compound	space group	functional	remark	result
MnFrBr2Cl	Cmcm	DFT (PBEsol)	not the ground state	E_form -1.36 eV per atom
Ta2WSe4Te2	P3m1	rVV10	doubtful: the cell's symmetry or starting geometry may have kept it from a lower structure	DOS within ~0.4 eV of EF 0.610 states/eV per atom
Ga4Se3	Pnnm	the study of doping limits (r2SCAN+rVV10, against HSE06's band edges)	-	n-type doping limit below the CBM 0.77 eV; p-type Fermi-level pinning energy above the valence-band maximum 0.35 eV
a-HfO2 with a BaY overlayer	-	r2SCAN with HSE06 band edges	a learned potential made the glass; doubtful	Schottky barrier height for holes 4.59 eV